According to GGA-PBE, TlAlPAs (space group Pmm2, orthorhombic) has a unit cell volume (4 atoms) of 104.3 Å³ and a volume per atom of 26.06 Å³. At the r2SCAN+rVV10 level, ZnBe₂I₄Br₂ (space group P4₂/m, tetragonal) shows a unit cell volume (Z = 2) of 577.6 Å³ and a volume per atom of 32.09 Å³. According to GGA-PBEsol, Sr₂CaN₂ (space group I4/mmm, tetragonal) has a unit cell volume of 215.6 Å³ and a number of atoms in the cell of 10. At the r²SCAN level, FeSnAl (space group I4mm) shows a unit cell volume (Z = 2) of 93.03 Å³ and a volume per atom of 15.51 Å³. At the HSE level, CoNiAl₄ (space group P4/mmm, tetragonal) shows a unit cell volume of 88.62 Å³ and a number of atoms in the cell of 6. At the r²SCAN level, Ca₂OSe (space group Cmcm, orthorhombic) shows a unit cell volume of 672.0 Å³, a number of atoms in the cell of 32 and a volume per atom of 21.00 Å³. According to r2SCAN+rVV10, Tl2YUS4 (space group P2/m) has a unit cell volume (Z = 1) of 211.4 Å³. According to TM, Ga₂AlIn₂Sb₅ (space group R3m, rhombohedral) (remark: doubtful: the cell isn't fully relaxed) has a unit cell volume (hexagonal axes) of 923.9 Å³ and a number of formula units Z of 3. According to GGA-PBEsol, Ca3ZnCd3 (space group Imm2) has a unit cell volume of 363.7 Å³ and a number of formula units Z of 2. At the HSE level, BiMoAsO₆ (space group C2, monoclinic) shows a unit cell volume (Z = 4) of 572.4 Å³ and a volume per atom of 15.90 Å³. According to PBE+U, NaCrVO4 (space group Pnma) has a unit cell volume (Z = 4) of 294.8 Å³. At the SevenNet-0 (machine-learned potential) level, RuFeAl₂ (space group P4/mmm, tetragonal) shows a unit cell volume (4 atoms) of 51.40 Å³.